crystal & space group & theory & result \\
\hline
Ba$_2$Mg$_6$Ag$_3$ & P$\bar{6}$2m & r2SCAN meta-GGA & imaginary part of the interband dielectric function at 0.5 eV 96; imaginary part of the interband dielectric function at 0.75 eV 52; imaginary part of the interband dielectric function at 1 eV 37; imaginary part of the interband dielectric function at 1.25 eV 28; imaginary part of the interband dielectric function at 1.5 eV 18; imaginary part of the interband dielectric function at 2 eV 8.8 \\
ordered Mg$_3$Ga$_{0.5}$Al$_{0.5}$ & Amm2 & r2SCAN meta-GGA & imaginary part of the interband dielectric function at 0.5 eV 154; imaginary part of the interband dielectric function at 0.75 eV 106; imaginary part of the interband dielectric function at 1 eV 68; imaginary part of the interband dielectric function at 1.25 eV 61; imaginary part of the interband dielectric function at 1.5 eV 36; imaginary part of the interband dielectric function at 2 eV 16 \\
RuRhSi$_2$ & Cm & r2SCAN meta-GGA & imaginary part of the interband dielectric function at 0.5 eV 10; imaginary part of the interband dielectric function at 0.75 eV 20; imaginary part of the interband dielectric function at 1 eV 21; imaginary part of the interband dielectric function at 1.25 eV 16; imaginary part of the interband dielectric function at 1.5 eV 17; imaginary part of the interband dielectric function at 2 eV 14 \\
Hf$_3$Zr$_3$ZnBi$_2$ & P$\bar{6}$2m & r2SCAN meta-GGA & imaginary part of the interband dielectric function at 3 eV 14; imaginary part of the interband dielectric function at 5 eV 9.8 \\
Sr2Ca3Mg4 & P-3m1 & r2SCAN meta-GGA & imaginary part of the interband dielectric function at 3 eV 4.2; imaginary part of the interband dielectric function at 5 eV 2.2 \\
Ag$_2$NiO$_2$ & C2/m & r2SCAN meta-GGA & imaginary part of the interband dielectric function at 3 eV 8.3; imaginary part of the interband dielectric function at 5 eV 4.0 \\
Zr$_3$NiIrAuZn$_3$ & P$\bar{6}$ & r2SCAN meta-GGA & imaginary part of the interband dielectric function at 3 eV 13; imaginary part of the interband dielectric function at 5 eV 8.9 \\
Ti$_5$MnAl$_2$ & I4/mmm & r2SCAN meta-GGA & imaginary part of the interband dielectric function at 0.5 eV 41; imaginary part of the interband dielectric function at 0.75 eV 38; imaginary part of the interband dielectric function at 1 eV 33; imaginary part of the interband dielectric function at 1.25 eV 35; imaginary part of the interband dielectric function at 1.5 eV 29; imaginary part of the interband dielectric function at 2 eV 27 \\
Ir$_2$MoIn & P4/mmm & r2SCAN meta-GGA & imaginary part of the interband dielectric function at 3 eV 18; imaginary part of the interband dielectric function at 5 eV 11 \\
CrFePt2 & I-4m2 & r2SCAN meta-GGA & imaginary part of the interband dielectric function at 0.5 eV 42; imaginary part of the interband dielectric function at 0.75 eV 39; imaginary part of the interband dielectric function at 1 eV 44; imaginary part of the interband dielectric function at 1.25 eV 39; imaginary part of the interband dielectric function at 1.5 eV 36; imaginary part of the interband dielectric function at 2 eV 29 \\
RbAuTe & P63/mmc & r2SCAN+rVV10 & imaginary part of the interband dielectric function at 3 eV 4.2; imaginary part of the interband dielectric function at 5 eV 4.8 \\
GeTe2 & C2/c & r2SCAN+rVV10 & imaginary part of the interband dielectric function at 3 eV 6.3; imaginary part of the interband dielectric function at 5 eV 9.8 \\
TaNb$_2$ & I4/mmm & r2SCAN meta-GGA & imaginary part of the interband dielectric function at 3 eV 20; imaginary part of the interband dielectric function at 5 eV 24 \\
ordered BaGa$_{1.5}$Al$_{2.5}$ & Ibam & r2SCAN meta-GGA & imaginary part of the interband dielectric function at 0.5 eV 35; imaginary part of the interband dielectric function at 0.75 eV 34; imaginary part of the interband dielectric function at 1 eV 27; imaginary part of the interband dielectric function at 1.25 eV 24; imaginary part of the interband dielectric function at 1.5 eV 25; imaginary part of the interband dielectric function at 2 eV 31 \\
YScMg$_4$Zn$_2$ & P$\bar{4}$m2 & r2SCAN meta-GGA & imaginary part of the interband dielectric function at 0.5 eV 9.6; imaginary part of the interband dielectric function at 0.75 eV 15; imaginary part of the interband dielectric function at 1 eV 28; imaginary part of the interband dielectric function at 1.25 eV 31; imaginary part of the interband dielectric function at 1.5 eV 24; imaginary part of the interband dielectric function at 2 eV 18 \\
Ba2InBi2 & P4/mbm & r2SCAN+rVV10 & imaginary part of the interband dielectric function at 0.5 eV 18; imaginary part of the interband dielectric function at 0.75 eV 18; imaginary part of the interband dielectric function at 1 eV 16; imaginary part of the interband dielectric function at 1.25 eV 15; imaginary part of the interband dielectric function at 1.5 eV 15; imaginary part of the interband dielectric function at 2 eV 14 \\
Zr$_6$CuSn$_2$ & P$\bar{6}$2m & r2SCAN meta-GGA & imaginary part of the interband dielectric function at 0.5 eV 56; imaginary part of the interband dielectric function at 0.75 eV 30; imaginary part of the interband dielectric function at 1 eV 24; imaginary part of the interband dielectric function at 1.25 eV 23; imaginary part of the interband dielectric function at 1.5 eV 29; imaginary part of the interband dielectric function at 2 eV 19 \\
LaMgPt$_4$Al$_2$ & R$\bar{3}$m & r2SCAN meta-GGA & imaginary part of the interband dielectric function at 3 eV 7.8; imaginary part of the interband dielectric function at 5 eV 6.0 \\
La$_2$AgZn & Pmm2 & r2SCAN meta-GGA & imaginary part of the interband dielectric function at 0.5 eV 92; imaginary part of the interband dielectric function at 0.75 eV 50; imaginary part of the interband dielectric function at 1 eV 36; imaginary part of the interband dielectric function at 1.25 eV 27; imaginary part of the interband dielectric function at 1.5 eV 25; imaginary part of the interband dielectric function at 2 eV 18 \\
ZrFe$_3$Ge$_2$ & P6$_3$/mmc & r2SCAN meta-GGA & imaginary part of the interband dielectric function at 3 eV 11; imaginary part of the interband dielectric function at 5 eV 9.9 \\
ZrV$_6$P$_4$ & P$\bar{6}$m2 & r2SCAN meta-GGA & imaginary part of the interband dielectric function at 0.5 eV 52; imaginary part of the interband dielectric function at 0.75 eV 51; imaginary part of the interband dielectric function at 1 eV 55; imaginary part of the interband dielectric function at 1.25 eV 37; imaginary part of the interband dielectric function at 1.5 eV 28; imaginary part of the interband dielectric function at 2 eV 26 \\
Li$_9$Al$_4$Sn$_5$ & P$\bar{3}$m1 & r2SCAN meta-GGA & imaginary part of the interband dielectric function at 3 eV 22; imaginary part of the interband dielectric function at 5 eV 3.9 \\
Sc$_4$NiBi$_2$ & I4/mcm & r2SCAN meta-GGA & imaginary part of the interband dielectric function at 3 eV 15; imaginary part of the interband dielectric function at 5 eV 8.2 \\
Ba$_2$AgAu$_2$ & C2/m & r2SCAN meta-GGA & imaginary part of the interband dielectric function at 0.5 eV 52; imaginary part of the interband dielectric function at 0.75 eV 37; imaginary part of the interband dielectric function at 1 eV 24; imaginary part of the interband dielectric function at 1.25 eV 19; imaginary part of the interband dielectric function at 1.5 eV 17; imaginary part of the interband dielectric function at 2 eV 11 \\
CaPtAl$_4$ & Cmcm & r2SCAN meta-GGA & imaginary part of the interband dielectric function at 0.5 eV 62; imaginary part of the interband dielectric function at 0.75 eV 45; imaginary part of the interband dielectric function at 1 eV 36; imaginary part of the interband dielectric function at 1.25 eV 31; imaginary part of the interband dielectric function at 1.5 eV 26; imaginary part of the interband dielectric function at 2 eV 19 \\
Mo$_2$Rh$_5$Pt$_2$ & C2/m & r2SCAN meta-GGA & imaginary part of the interband dielectric function at 0.5 eV 180; imaginary part of the interband dielectric function at 0.75 eV 120; imaginary part of the interband dielectric function at 1 eV 96; imaginary part of the interband dielectric function at 1.25 eV 76; imaginary part of the interband dielectric function at 1.5 eV 60; imaginary part of the interband dielectric function at 2 eV 45 \\
Ti$_2$TaZn & P4/mmm & r2SCAN meta-GGA & imaginary part of the interband dielectric function at 3 eV 16; imaginary part of the interband dielectric function at 5 eV 9.4 \\
Sr$_2$LaYSe$_4$ & P2/m & r2SCAN+rVV10 & imaginary part of the interband dielectric function at 3 eV 0.72; imaginary part of the interband dielectric function at 5 eV 6.0 \\
HfNbBi & C2/m & r2SCAN meta-GGA & imaginary part of the interband dielectric function at 0.5 eV 28; imaginary part of the interband dielectric function at 0.75 eV 24; imaginary part of the interband dielectric function at 1 eV 21; imaginary part of the interband dielectric function at 1.25 eV 20; imaginary part of the interband dielectric function at 1.5 eV 21; imaginary part of the interband dielectric function at 2 eV 23 \\
Y$_2$FeIn & P4/mmm & r2SCAN meta-GGA & imaginary part of the interband dielectric function at 3 eV 19; imaginary part of the interband dielectric function at 5 eV 6.6 \\
Ti$_5$ZnSb$_3$ & P6$_3$/mcm & r2SCAN meta-GGA & imaginary part of the interband dielectric function at 3 eV 11; imaginary part of the interband dielectric function at 5 eV 12 \\
TiTaMnFe & F$\bar{4}$3m & r2SCAN meta-GGA & imaginary part of the interband dielectric function at 0.5 eV 22; imaginary part of the interband dielectric function at 0.75 eV 14; imaginary part of the interband dielectric function at 1 eV 14; imaginary part of the interband dielectric function at 1.25 eV 19; imaginary part of the interband dielectric function at 1.5 eV 25; imaginary part of the interband dielectric function at 2 eV 34 \\